Simulation summary

Q: What does r2SCAN meta-GGA give for tetragonal intermetallic Nb<sub>3</sub>WMo<sub>4</sub> in P4/mmm?
A: The energy above hull is 1 meV/atom, the cohesive energy is 6.34 eV/atom, the states at Fermi level is 0.52 per eV per atom, the unenhanced Sommerfeld coefficient is 9.84 mJ/(mol K²), the density is 10.7 g/cm³ and the formation energy with spin-orbit coupling is -0.118 eV/atom.

Task: estimate the r2SCAN meta-GGA result for monoclinic intermetallic MgIrSn<sub>3</sub> in C2/m.
Answer: energy above hull 87 meV/atom, cohesive energy 3.91 eV/atom, states at Fermi level 0.32 per eV per atom, unenhanced Sommerfeld coefficient 3.75 mJ/(mol K²), density 8.22 g/cm³ and formation energy with spin-orbit coupling -0.182 eV/atom